DFT results

Compound; Space group; Method; Result
NaLiSe; Pnma, No. 62; r²SCAN; "electron density of states mass 0.26 m_e; effective density of conduction states at 300 K 3.4e+18 per cm³; distance to the next conduction band 1.37 eV; hole mass 1.2 m_e; hole density of states mass 1.9 m_e; effective density of valence states at 300 K 6.4e+19 per cm³"
CuBr2 (copper(II) bromide); C2/m, No. 12; r²SCAN+rVV10; "electron density of states mass 3.7 m_e; effective density of conduction states at 300 K 1.8e+20 per cm³; distance to the next conduction band of its spin 0.01 eV; hole mass 1.0 m_e; hole density of states mass 3.1 m_e; effective density of valence states at 300 K 1.4e+20 per cm³"
Cs2GeH4; P2_1/m, No. 11; r²SCAN+rVV10; "electron density of states mass 1.4 m_e; effective density of conduction states at 300 K 4.2e+19 per cm³; distance to the next conduction band 0.00 eV; hole mass 9.9 m_e; hole density of states mass 13 m_e; effective density of valence states at 300 K 1.1e+21 per cm³"
Co2Ge3O8; C2/m, No. 12; r²SCAN+U; "electron density of states mass 0.36 m_e; effective density of conduction states at 300 K 5.4e+18 per cm³; distance to the next conduction band of its spin 0.69 eV; hole mass 3.4 m_e; hole density of states mass 6.0 m_e; effective density of valence states at 300 K 3.7e+20 per cm³"
Cs3U2O6(PO4); C2/c, No. 15; r²SCAN; "electron density of states mass 24 m_e; effective density of conduction states at 300 K 2.9e+21 per cm³; distance to the next conduction band 0.00 eV; hole mass 25 m_e; hole density of states mass 15 m_e; effective density of valence states at 300 K 1.4e+21 per cm³"
LaYS3 (lanthanum yttrium sulfide); Pnma, No. 62; r²SCAN+rVV10; "electron density of states mass 3.0 m_e; effective density of conduction states at 300 K 1.3e+20 per cm³; distance to the next conduction band 0.00 eV; hole mass 0.68 m_e; hole density of states mass 0.88 m_e; effective density of valence states at 300 K 2.1e+19 per cm³"
K4BrCl3; Cmmm; r²SCAN+rVV10; "electron density of states mass 0.43 m_e; effective density of conduction states at 300 K 7e+18 per cm³; distance to the next conduction band 1.06 eV; hole mass 3.7 m_e; hole density of states mass 5.1 m_e; effective density of valence states at 300 K 2.9e+20 per cm³"
DyCuW2O8; P-1, No. 2; r²SCAN; "electron density of states mass 3.0 m_e; effective density of conduction states at 300 K 1.3e+20 per cm³; distance to the next conduction band 0.50 eV; hole mass 3.8 m_e; hole density of states mass 3.5 m_e; effective density of valence states at 300 K 1.7e+20 per cm³"